BaSr3O4 (space group No. 221), (210)-oriented surface, BaSrO2-terminated, with Sr2O2 beneath, from the bulk band edges; r²SCAN; valence band maximum below the vacuum level 3.27 eV
MnPd2Pb (space group No. 225); r2SCAN+rVV10; density of states N(E) averaged over approximately E_F ± 0.2 eV 0.422 states/eV per atom; average electron speed at the Fermi level 7.552 10⁵ m/s; spin polarisation near the Fermi level -0.37 %; maximum spin magnetic moment on a single atom 4.346 μB
Sc2OsPt (space group Fm-3m); r²SCAN; N(E_F) including spin-orbit coupling 0.20 per eV per atom; atomisation energy per atom including spin-orbit effects 6.13 eV per atom
Sn3Sb2 (space group No. 166); r2SCAN+rVV10; ΔH_f 0.01 eV per atom
NiSi(010) film on Si(001) substrate, Ti on the Ni site at the interface, 1.69×10¹⁴ per cm²; r²SCAN (remark: another sort of site lies lower; an idealized interface; this method failed its lab check); energy to transfer the dopant from the NiSi interior to the interface -1.03 eV; change in n-type Schottky barrier height (doped − undoped) 0.02 eV
KLiSnAs2 (space group C2/m); r2SCAN+rVV10; conduction-band effective mass 0.13 m_e
AgSbS (space group No. 62), free carriers (electrons); r2SCAN with spin–orbit coupling (remark: The undoped crystal's own electrons and holes change the coefficient by 10 μV/K or more up to 10¹⁸ per cm³ at 300 K, up to 10¹⁹ at 600 K and up to 10²⁰ at 900 K, and the second set's often at heavier doping and lower temperature too. Those values hang on the gap, and on giving electrons and holes the same relaxation time. r2SCAN usually makes a gap too narrow); thermopower at 600 K for a doping level of 1e+18 cm⁻³ -101 μV/K; thermopower at 600 K for a doping level of 1e+19 cm⁻³ -290 μV/K; thermopower at 600 K for a doping level of 1e+20 cm⁻³ -199 μV/K; thermopower at 600 K for a doping level of 1e+21 cm⁻³ -48 μV/K
YSnS (space group No. 129); r²SCAN; Re ε_r at 633 nm wavelength 1.0; dielectric loss factor ε″ at 633 nm wavelength 4.8
FrAmBr6 (space group No. 166); r2SCAN+rVV10; abs(m_spin) on Am (SOC) 4.89 μB; abs(m_spin) on Br (SOC) 0.14 μB
Y3AlVS7 (space group P63); r²SCAN; root-mean-square displacement of Y along one axis at 0 K 0.041 Å; root-mean-square displacement of Al along one axis at 0 K 0.050 Å; root-mean-square displacement of V along one axis at 0 K 0.043 Å; root-mean-square displacement of S along one axis at 0 K 0.050 Å
C20H16Cl2N2O4Zn2 (space group No. 2); r2SCAN+rVV10; computed direct band gap 3.68 eV
Ca3Mg4Pd4 (space group Immm); r²SCAN; g(E_F) 0.40 per eV per atom
Sr2ZnBiP (space group No. 11), carbon on the bismuth site; r2SCAN+rVV10 with HSE06 band edges; (0/−1) thermodynamic transition level above the valence band edge 0.01 eV; (0/−1) thermodynamic transition level below the conduction band edge 0.83 eV
LiIr2Sn2 (space group No. 59); r²SCAN; crystal density 11.53 g/cm3; mean distance to the closest neighbouring atom 2.644 Å; a-axis lattice constant 4.341 Å; unit-cell parameter b 4.380 Å; unit-cell parameter c 9.524 Å; avg. distance from Li to its 12 NNs 2.903 Å
NiCu2Al3 (space group No. 123), gold on the copper site, 1 in 8; HSE; ΔE_sub -0.10 eV
Ga12Al6Ge (space group No. 148); r²SCAN; Al-site V_zz 1.51 ×10²¹ V/m²; (V_xx − V_yy)/V_zz at the Al site 0.52; modulus of the aluminum nuclear quadrupole coupling e²Qq/h 5.36 MHz; Al NQR frequency ν_NQR (highest line) 1.53 MHz; Ge-site V_zz 4.61 ×10²¹ V/m²; (V_xx − V_yy)/V_zz at the Ge site 0.00
MgMn2V4O12 (space group No. 5); HSE; largest magnitude of the magnetisation integrated over one Mn-centred atomic sphere 4.21 μB; largest magnitude of the magnetisation integrated over one V-centred atomic sphere 0.71 μB
RhZn7 (space group No. 225), neutral vacant zinc site (next to 12 Zn), 32-atom cell, Rh-rich; r2SCAN+D3(BJ)-ATM; defect formation energy -0.13 eV
YPt5Sb (space group P4/mmm); PBEsol with spin–orbit coupling; λ_ep 0.09; partial λ of the lowest three phonon branches relative to λ_tot 47 %; T_c 0.00 K; anisotropic T_c 0.00 K; phonon-enhanced Sommerfeld coefficient 2.0 mJ/(K² mol of formula units); total density of states at E_F (spin up + spin down) 0.11 per eV per atom
C8H16Ag2N8Pt (space group No. 2); r2SCAN with spin–orbit coupling; magnitude of the valence-band spin splitting 0.00 meV; linear-in-k valence-band spin-splitting parameter 0.00 eV Å; conduction-band spin splitting 0.00 meV; linear spin-splitting coefficient of the conduction band 0.00 eV Å
BaSr4Mg5 (space group No. 123); r²SCAN; average Bader volume per Ba atom 36.1 Å^3; average Bader volume per Sr atom 25.9 Å^3; average Bader volume per Mg atom 47.9 Å^3
InGeSe (space group R-3m), In vacancy, in the growth that favours it most; r2SCAN+rVV10 with HSE06 band edges (remark: further charges may be stable); formation energy (charge 0, Fermi level at VBM) 2.38 eV; formation energy (charge -1, Fermi level at VBM) 2.40 eV; formation energy (charge -2, Fermi level at VBM) 3.30 eV; formation energy (charge -3, Fermi level at VBM) 4.11 eV
Mg5RhAu6 (space group No. 71); r²SCAN; Re ε_r at 633 nm wavelength -14; dielectric loss factor ε″ at 633 nm wavelength 20
Mg30CdZnO32 (space group No. 123), neutral vacant oxygen site, site 2h at 0.5 0.5 0.26, O-rich; r²SCAN; defect formation energy 5.41 eV